[DFT (r2SCAN)] Y3CBi (space group Pm-3m): plasma frequency ωp = 4.52 eV, Fermi-surface rms average of vF = 5.62 ×10⁵ m/s, resistivity–mean free path product (ρλ) = 13.8 ×10⁻¹⁶ Ω m²
[DFT (r2SCAN)] Y2Co2Te (space group P6_3/mmc): plasma frequency ωp = 2.20 eV, Fermi-surface rms average of vF = 3.15 ×10⁵ m/s, resistivity–mean free path product (ρλ) = 36.1 ×10⁻¹⁶ Ω m², lowest free-carrier plasma energy = 0.37 eV, highest plasma frequency ωp in any direction = 2.69 eV, figure of merit ρλ along the optimal transport axis = 24.5 ×10⁻¹⁶ Ω m²